Calculated properties

tetragonal CsRbWO4 (I-4) | r2SCAN meta-GGA | conventional cell volume (14 atoms) 434.5 Å³ | volume per atom 31.04 Å³
trigonal Ge3C (P3m1) | LAK | conventional cell volume 144.5 Å³ | number of atoms in the cell 8 | volume per atom 18.07 Å³